Crystal, Space group, Case, Theory, Calculated Kane energy E_P of the lowest direct interband transition [eV]
LiInTe2, Pmc21, "gap: G0W0, wavelength: 589, thickness: 500", r2SCAN+rVV10, 1.63
foordite SnNb2O6, -, "gap: HSE06, wavelength: 589, thickness: 500", DFT-r2SCAN, 0.29
In2GaSiS3, P-3m1, -, DFT-r2SCAN, 2.36
Ba2Sc2O5, Ima2, -, DFT-r2SCAN, 0.16